Simulation summary

We ran r2SCAN on MgCd$_{3}$SeTe$_{3}$ (Pmm2) (-1% axial strain in the [010] direction) (remark: without LO-TO splitting) and found that its highest Γ-point phonon frequency is 269 cm-1.

When ErHPo (P-6m2) is calculated with HSE06 (remark: 4f levels left out), the theoretical band-gap energy is 1.98 eV.

We ran DD-RSH-CAM on CsRbLa$_{2}$O$_{4}$ (P$\bar{6}$m2) (-1% axial strain in the [1$\bar{1}$00] direction) and found that its theoretical band-gap energy is 5.61 eV.

When CeEuAgSi$_{3}$ (Fmmm) is calculated with r2SCAN, the density of electronic states at ε$_{F}$ is 0.60 per eV per atom.

We ran r2SCAN+rVV10 on Cm$_{2}$PoS$_{2}$ (P$\bar{3}$m1) and found that its net magnetic moment is 0.00 μB per formula unit.

We ran TASK on GaVO4 (I-4) and found that its theoretical band-gap energy is 4.24 eV.

We ran r2SCAN+U on ErCrO$_{4}$ (I4$_{1}$22) (remark: 4f levels left out) and found that its energy above the ground-state hull is 0.0 meV atom⁻¹, its mass per unit volume is 6.12 g cm⁻³ and its total magnetic moment μ$_{tot}$ excluding 4f electrons is 1 μB per formula unit.

We ran r2SCAN on Nb$_{14}$VPt (P4/mmm) and found that its size of the spin moment per vanadium atom with spin-orbit interaction included is 1.32 μB.

When CuPtF$_{6}$ (P$\bar{1}$) is calculated with r2SCAN and HSE06, the ε$_{∞}$ is 2.94, the ionic part of the relative permittivity is 2.05, the refractive index is 1.71, the optical anisotropy Δn is 0.046, the sub-bandgap reflectance is 0.069 and the α$_{e}$ is 9.08 Å³ per formula unit.

We ran r2SCAN+rVV10 on NaClO$_{2}$·3H$_{2}$O (P$\bar{1}$) and found that its elastic stiffness C44 is 10.1 GPa, its elastic stiffness C55 is 9.5 GPa, its elastic stiffness C66 is 10.3 GPa, its elastic stiffness C14 is -0.7 GPa, its elastic stiffness C15 is 4.0 GPa and its elastic stiffness C16 is 2.8 GPa.

When W$_{3}$Te$_{2}$Se$_{4}$ (P$\bar{6}$m2) is calculated with r2SCAN+rVV10 and r2SCAN, the hole Fröhlich parameter α$_{h}$ is 0.046, the stabilisation energy of the hole polaron is 1.2 meV and the hole-polaron mass m$_{pol}$ is 0.78 m_e.

We ran r2SCAN+rVV10 with HSE06 band edges on I-42d CuInS2(110) on Amm2 BaTiO3(010) and found that its barrier height for holes going from CuInS$_{2}$ to BaTiO$_{3}$ is 2.37 eV and its barrier height for electrons going from BaTiO$_{3}$ to CuInS$_{2}$ is 0.04 eV.

We ran HSE06 on MnInZrTe$_{3}$ (Cmcm) and found that its theoretical band-gap energy is 0.00 eV.

We ran r2SCAN+rVV10 on Fe$_{6}$ZnInN$_{2}$ (C2/m) and found that its ΔE$_{f}$ is -0.05 eV/atom.

We ran r2SCAN+U on Ba$_{2}$FeOsO$_{6}$ (R$\bar{3}$m) and found that its Fe-site field-gradient asymmetry parameter is 0.00.

When the Mössbauer signal from 155Gd nuclei in CsGd$_{2}$CuSeS$_{3}$ (Cmcm) is calculated with r2SCAN+rVV10, the Gd isomer shift relative to the SmPd$_{3}$ source is 0.54 mm/s, the gadolinium nuclear quadrupole coupling e²Qq is 1.59 mm/s, the electric field gradient V$_{zz}$ at Gd is 3.61 ×10²¹ V/m² and the Gd-site field-gradient asymmetry parameter is 0.62.

We ran r2SCAN+rVV10 on SrY$_{2}$Se$_{4}$ (Pnma) and found that its ∂E$_{g}$/∂p is -56.7 meV/GPa, its theoretical band gap volume deformation potential is 3.16 eV, its theoretical a$_{V}$ (lowest direct gap) is 3.16 eV and its bulk modulus B is 55.6 GPa.

We ran r2SCAN+U on BiVO3 (P21/c) (remark: without LO-TO splitting) and found that its highest Γ-point phonon frequency is 624 cm-1.

We ran r2SCAN + spin-orbit coupling on holes in the valence band of La$_{3}$Ta$_{2}$N$_{5}$Se$_{2}$ (I4/mmm) (remark: The undoped crystal's own electrons and holes change the coefficient by 10 μV/K or more up to 10¹⁹ per cm³ at 600 K and up to 10²⁰ at 900 K, and the second set's often at heavier doping and lower temperature too. Those values, of which some even have their sign reversed, hang on the gap, and on giving electrons and holes the same relaxation time. r2SCAN usually makes a gap too narrow. HSE06 gives these bands a gap of 0.72 eV) and found that its peak thermoelectric power factor per relaxation time at 300 K is 5.1 ×10¹⁰ W/(m K² s), its peak thermoelectric power factor per relaxation time at 600 K is 19 ×10¹⁰ W/(m K² s) and its peak thermoelectric power factor per relaxation time at 900 K is 36 ×10¹⁰ W/(m K² s).

When LiLuS2 (I41/amd) is calculated with r2SCAN, the directionally averaged hole effective mass (harmonic mean) is 0.564 m_e.

When In$_{3}$AsP$_{2}$ (Cc) is calculated with r2SCAN + spin-orbit coupling (remark: The undoped crystal's own electrons and holes change the coefficient by 10 μV/K or more up to 10¹⁸ per cm³ at 900 K, and the second set's often at heavier doping and lower temperature too. Those values hang on the gap, and on giving electrons and holes the same relaxation time. r2SCAN usually makes a gap too narrow. HSE06 gives these bands a gap of 1.02 eV), the undoped Seebeck coefficient at 600 K in the density-of-states scattering model is -568 μV/K and the undoped Seebeck coefficient at 900 K in the density-of-states scattering model is -363 μV/K.

We ran r2SCAN+rVV10 with HSE06 band edges on Se on Br's site in Ta3SBr7 (Cm) (site 4b at 0.18 0.25 0.27) and found that its number of unpaired electrons (q = +1) is 0.00, its number of unpaired electrons (q = 0) is 1 and its number of unpaired electrons (q = -1) is 0.00.

We ran r2SCAN+rVV10 on LaBiIn$_{2}$Te$_{4}$ (P2/m) and found that its atomic volume is 34.9 Å³/atom.

We ran r2SCAN on MgMnAu$_{2}$ (P4/mmm) and found that its Mn NQCC (absolute value) is 5.47 MHz and its position of the highest-frequency peak in the manganese NQR spectrum is 1.64 MHz.